## SrPd2Ag3 [#191]
r²SCAN results
distance between nearest silver atoms: 2.78 Å
dNN(Pd–Ag): 2.78 Å
dNN(Sr–Pd): 3.21 Å

## Sr2CoCuN [#123]
r²SCAN results
dNN(Co–N): 1.78 Å
dNN(Sr–N): 2.68 Å
dNN(Sr–Cu): 3.21 Å

## Cs4Au3Tl [#25]
r²SCAN results
dNN(Au–Tl): 2.84 Å
distance between nearest gold atoms: 2.94 Å
dNN(Cs–Au): 3.61 Å

## K5Tl3O [#63]
r²SCAN results
dNN(K–O): 2.50 Å
distance between nearest thallium atoms: 3.03 Å

## CeRu2B2 [#70]
r²SCAN results
dNN(Ru–B): 2.07 Å
dNN(Ce–B): 2.86 Å

## Ag3Mn3TiS8 [#166]
r²SCAN results
dNN(Mn–S): 2.45 Å
dNN(Ti–S): 2.45 Å
dNN(Ag–S): 2.68 Å

## HfNbCr [#74]
r²SCAN results
distance between nearest chromium atoms: 2.65 Å
dNN(Nb–Cr): 2.66 Å
dNN(Hf–Cr): 3.09 Å

## C4H8Cl2O [#15]
r2SCAN+rVV10 results
dNN(C–H): 1.08 Å
dNN(C–O): 1.22 Å
dNN(C–Cl): 1.78 Å

## CeNi [#63]
r²SCAN results
distance between nearest nickel atoms: 2.68 Å
dNN(Ce–Ni): 2.82 Å

## Cs2K4Cu2O5 [#5]
r2SCAN+U results
dNN(Cu–O): 1.84 Å
dNN(K–O): 2.58 Å
dNN(Cs–O): 3.04 Å

## DyAgSe2 [#109]
r²SCAN results
dNN(Dy–Se): 2.83 Å
dNN(Ag–Se): 2.84 Å

## LaRh2GeN [#63]
r²SCAN results
dNN(Rh–N): 2.01 Å
dNN(Rh–Ge): 2.49 Å
dNN(La–N): 2.64 Å